Pd<sub>3</sub>IrTe<sub>4</sub> [P-3m1] was studied in r2SCAN, where its cell volume (8 atoms) equals 171.9 Å³ and its volume per atom equals 21.49 Å³. Within r2SCAN, BaCuZnAl [R3m] is found to have a cell volume (hexagonal axes, Z = 3) of 288.2 Å³. Within optB86b-vdW, ordered Hg<sub>0.25</sub>Mg<sub>0.75</sub>Se [P-43m] is found to have a cell volume of 217.9 Å³, a number of atoms in the cell of 8 and a volume per atom of 27.23 Å³. CsSnI<sub>2</sub>Br perovskite [P4/mmm] was studied in r2SCAN, where its cell volume (5 atoms) equals 228.3 Å³. Within SevenNet-0 (machine-learned potential), PdNiAuIn [P-1] (remark: doubtful: it relaxed to a cell whose proportions differ from the given one's by over 8%) is found to have a cell volume (Z = 1) of 64.35 Å³ and a volume per atom of 16.09 Å³. Within MACE-MPA-0 (machine-learned potential), CaMgAsI [Pmm2] is found to have a cell volume of 146.3 Å³ and a number of formula units Z of 1. RhZn<sub>3</sub>As<sub>3</sub> [P2<sub>1</sub>] was studied in r2SCAN+rVV10, where its cell volume (Z = 10) equals 1306 Å³ and its volume per atom equals 18.66 Å³. Within PBEsol, Ta<sub>7</sub>Fe<sub>6</sub> [R-3m] is found to have a cell volume (hexagonal axes) of 551.3 Å³ and a number of atoms in the cell of 39.